{"formula": "CaBe2N2", "sg": "I4/mcm", "xc": "diffusion Monte Carlo on cohesion (with LDA's fixed nodes, against r2SCAN)", "cohesive energy correction ΔE_coh from diffusion quantum Monte Carlo [eV per atom]": -0.23}